Calculated properties

[r2SCAN+rVV10] C22H28Cl6O9 [R3m]: energy above the hull (EAH) = 286 meV per atom, cohesive energy (E_coh) = 4.46 eV/atom, D_calc = 1.64 g/cc
[r2SCAN+rVV10] CuNpCl6 [C2/m]: energy above the hull (EAH) = 31 meV per atom, cohesive energy (E_coh) = 3.75 eV/atom, D_calc = 4.16 g/cc, formation energy with SOC = -1.634 eV/atom
[r2SCAN+rVV10] NaRuBr6 [P4_2/m]: energy above the hull (EAH) = 23 meV per atom, cohesive energy (E_coh) = 2.73 eV/atom, D_calc = 4.40 g/cc
[r2SCAN+U+rVV10] Na2SrVCl6 [R3]: energy above the hull (EAH) = 57 meV per atom, D_calc = 2.64 g/cc
[r²SCAN] Ba3(SeO3)2Br2 [C2/c]: energy above the hull (EAH) = 0.0 meV per atom, cohesive energy (E_coh) = 4.55 eV/atom, D_calc = 4.74 g/cc
[r²SCAN] Cs2Li2ZnF6 [R-3m]: energy above the hull (EAH) = 64 meV per atom, cohesive energy (E_coh) = 3.92 eV/atom, D_calc = 4.32 g/cc
[r²SCAN] TaCu4Au [F-43m]: energy above the hull (EAH) = 40 meV per atom, cohesive energy (E_coh) = 4.51 eV/atom, D_calc = 13.35 g/cc, formation energy with SOC = -0.030 eV/atom
[r2SCAN+rVV10] C10H17N5O5 [P21]: energy above the hull (EAH) = 135 meV per atom, cohesive energy (E_coh) = 4.62 eV/atom, D_calc = 1.51 g/cc
[r2SCAN+U] RaSr3Co4O12 [P1]: energy above the hull (EAH) = 17 meV per atom, D_calc = 5.98 g/cc, formation energy with SOC = -1.918 eV/atom
[r²SCAN] K5NpO5 [C2]: energy above the hull (EAH) = 42 meV per atom, cohesive energy (E_coh) = 4.19 eV/atom, D_calc = 3.88 g/cc, formation energy with SOC = -2.132 eV/atom
[r²SCAN] åkermanite-type Sr2CuSi2O7: energy above the hull (EAH) = 37 meV per atom, cohesive energy (E_coh) = 5.88 eV/atom, D_calc = 4.05 g/cc
[r2SCAN+rVV10] C16H13N3O4 [P-1]: energy above the hull (EAH) = 327 meV per atom, cohesive energy (E_coh) = 5.10 eV/atom, D_calc = 1.56 g/cc
[r2SCAN+rVV10] C7H10BrNO4S [P-1]: energy above the hull (EAH) = 186 meV per atom, cohesive energy (E_coh) = 4.54 eV/atom, D_calc = 1.95 g/cc
[r2SCAN+rVV10] Ag2HgGeTeS3 [Cm]: energy above the hull (EAH) = 41 meV per atom, cohesive energy (E_coh) = 3.08 eV/atom, D_calc = 6.06 g/cc, formation energy with SOC = -0.219 eV/atom
[r2SCAN+rVV10] Na2Ag2TiS4 [I-42m]: energy above the hull (EAH) = 27 meV per atom, cohesive energy (E_coh) = 3.89 eV/atom, D_calc = 3.34 g/cc
[r2SCAN+U] BiNiCrO5 [P-1]: energy above the hull (EAH) = 50 meV per atom, D_calc = 6.37 g/cc, formation energy with SOC = -1.489 eV/atom